Computed values

When Sn3Pb3SeSTe4 in P1 (2 + 2 superlattice) is calculated with HSE06 hybrid DFT, the computed energy band gap is 0.33 eV.

When the (001) surface of Mg8AuAl2 in Immm (21.4 Å film) is calculated with HSE06 hybrid DFT, the computed energy band gap is 0.00 eV.

When AlAsTe in P2_13 is calculated with r2SCAN meta-GGA, the magnitude of the As quadrupole coupling constant is 217 MHz, the highest nuclear quadrupole resonance frequency of arsenic is 109 MHz, the zz component of the Te electric-field-gradient tensor in its principal axis system is 43.1 ×10²¹ V/m² and the asymmetry parameter of the electric field gradient at Te is 0.00.

When B3NAs2 in P3m1 is calculated with MS1 (remark: doubtful: it includes the strain energy of another functional's geometry), the ΔHf is 0.12 eV atom⁻¹.

We ran TPSSh on neutral antisite Os on the Rb sublattice in Rb2OsF2Cl4 in C2/m (36 atoms per supercell) and found that its computed energy separation between the highest filled and lowest empty states is 0.664 eV, its net spin magnetic moment per cell is 7 Bohr magnetons and its maximum spin magnetic moment on a single atom is 1.583 Bohr magnetons.

When LaBiO2Cl2 in P4mm is calculated with r2SCAN meta-GGA, the average electron effective mass is 0.35 m_e.

When AcTeCl in P4/nmm is calculated with r²SCAN shifted to the HSE06 gap + spin-orbit coupling, the computed onset–gap separation (E_onset − E_gap) is 0.71 eV, the E_onset (direct absorption, α = 10/μm) is 3.40 eV, the linear absorption coefficient (direct transitions, 589 nm) is 1.0 per μm and the limiting efficiency of a 0.5-micrometre-thick solar cell based on the direct absorption spectrum is 15.0 %.

We ran r2SCAN meta-GGA on Na2SnO3 in C2/c and found that its electron polaron coupling constant α is 1.74, its binding energy of the electron polaron is 113 meV, its conduction-band polaron mass is 0.49 m_e and its mean polar LO phonon energy is 63 meV.

When amorphous Si73Ta27 oxide is calculated with r2SCAN meta-GGA (remark: a learned potential made the glass), the E_form is -2.913 eV atom⁻¹.

We ran PBE0 on interstitial O in cubic Y2O3 and found that its (+1/+2) level relative to the valence band maximum is 0.88 eV, its (0/+1) level relative to the valence band maximum is 1.18 eV and its (−2/0) level relative to the valence band maximum is 2.44 eV.

When ordered Ba0.75Sr0.25Y2CuO5 in Pm is calculated with r2SCAN meta-GGA, the hole mass along the b-axis is 1.9 m_e and the c-axis hole effective mass is 7.3 m_e.

When interstitial K in Sn3S4 in C2/m is calculated with the study of a defect (r²SCAN+rVV10, against HSE06's band edges), the energy of formation of the defect with the Fermi energy at the gap centre, in the growth limit that favours it is 0.39 eV and the formation energy of the interstitial with the Fermi level at midgap, referenced to the pure element is -1.98 eV.

We ran r2SCAN meta-GGA on YNb3S6 in P6_3/mcm (temperature: 600 K) and found that its median mean free path Λ of thermal energy carriers is 28 nm, its median group velocity vg of the heat carriers is 3.3 km/s and its median phonon lifetime (heat-carrying modes) is 8.4 ps.

We ran r2SCAN meta-GGA on Cu3Al in P6_3/mmc and found that its B0 is 152 GPa.

When GaSiTe3 in P-31m is calculated with r²SCAN+rVV10, the √⟨u²⟩ per Cartesian component for Ga at 0 K is 0.053 angstrom, the √⟨u²⟩ per Cartesian component for Si at 0 K is 0.052 angstrom and the √⟨u²⟩ per Cartesian component for Te at 0 K is 0.042 angstrom.

When CaBi3 in P-1 is calculated with r²SCAN+rVV10, the volume-normalized absorption cross section of a small nanosphere in water (400–700 nm) is 13 μm²/μm³ and the volume-normalized absorption cross section of a small nanosphere in water (700–1350 nm) is 3.8 μm²/μm³.

We ran HSE06 hybrid DFT on C16H10BrNO3 in P-1 and found that its computed energy band gap is 2.71 eV.

When SrAsH in R3m (+1.5% biaxial (0001) strain at constant perpendicular cell length) is calculated with r²SCAN-L, the E_onset (α = 10 μm⁻¹) is 2.113 eV, the R at 589 nm is 30.21 %, the RI at 589 nm is 3.374, the imaginary part of the refractive index at 589 nm is 0.452, the RI at 193 nm is 1.779 and the imaginary part of the refractive index at 193 nm is 1.799.

When Cu3NbTe3S in R3m is calculated with r²SCAN+rVV10 shifted to the HSE06 gap, the refractive index in the long-wavelength limit is 3.02, the clamped-ion dielectric permittivity ε(∞) is 9.11, the RI at 589 nm is 3.66, the Δn (long-wavelength limit) is 0.165, the 589 nm birefringence is 0.269 and the E_onset (direct absorption, α = 1/μm) is 2.25 eV.

When LiSi3As3 in Pnma is calculated with r²SCAN+rVV10, the modulus of rigidity is 23 GPa and the Young's modulus E is 55 GPa.

We ran r²SCAN+rVV10 on SiNF in Pmn2_1 and found that its energy cost of exfoliation per unit area (ΔE_exf) is 25.6 meV/Å^2, its per-atom exfoliation energy is 59 meV per atom, its ionisation energy of the monolayer is 8.52 eV, its electron affinity of an isolated layer is 2.54 eV and its layer thickness between outermost atomic planes is 4.29 angstrom.

When Tl2Zr(AsO4)2 in P-3 is calculated with r2SCAN meta-GGA, the average electron effective mass is 0.75 m_e.

When Mg4Al3 in P63/m is calculated with r2SCAN meta-GGA, the bare Drude plasma energy is 6.82 eV, the minimum principal-axis bare plasma energy ħω_p,min is 6.75 eV, the lowest volume plasmon energy Ep is 13.02 eV, the plasmonic FOM (−Re ε/Im ε) at 633 nm is 2.3, the solar absorptance αs (opaque) is 11 % and the visible transmittance T_vis at a film thickness of 10 nm is 15 %.

We ran HSE06 + spin-orbit coupling on In0.3125Ga0.6875As/In0.4375Ga0.5625As on In0.4375Ga0.5625As(001) and found that its conduction-band offset (In0.4375Ga0.5625As minus In0.3125Ga0.6875As) is -0.022 eV, its valence-band offset (In0.3125Ga0.6875As minus In0.4375Ga0.5625As) is 0.047 eV, its computed bandgap of In0.3125Ga0.6875As is 0.685 eV and its computed bandgap of In0.4375Ga0.5625As is 0.710 eV.

We ran r²SCAN+rVV10 on LiGa2SbTe2 in I-4m2 and found that its B0 is 38 GPa.

We ran r2SCAN meta-GGA on a substitutional I impurity at the S site (site 2 of 3) in monoclinic Ga2S3 in Cc (1 of 18 replaced) and found that its energy of substitution is 1.94 eV.

When CsMnH3 in P6_3/mmc is calculated with r2SCAN meta-GGA, the effective mass of electrons in the (001) plane is 1.4 m_e and the conduction-band effective mass along c is 0.62 m_e.

When Ti6C4As in Cmcm is calculated with r2SCAN meta-GGA, the shortest Ti–C distance is 2.05 angstrom and the shortest Ti–As distance is 2.51 angstrom.

We ran HSE06 hybrid DFT on Li4NiPtSe4 in Cm and found that its computed smallest direct gap is 2.286 eV.

We ran r²SCAN + spin-orbit coupling on p-type carriers in AsSeI in P2_1/c and found that its peak τ-scaled power factor σS²/τ at 300 K is 11 ×10¹⁰ W/(m K² s), its peak τ-scaled power factor σS²/τ at 600 K is 18 ×10¹⁰ W/(m K² s) and its peak τ-scaled power factor σS²/τ at 900 K is 25 ×10¹⁰ W/(m K² s).

When RhZnIn2 in P63/mmc is calculated with r2SCAN meta-GGA, the 450 nm reflectance is 48 %, the 550 nm reflectance is 52 %, the 633 nm reflectance is 50 % and the 650 nm reflectance is 49 %.

When NaSr2CeS4 in P2/m is calculated with r²SCAN+rVV10, the volume is 25.7 Å^3/atom.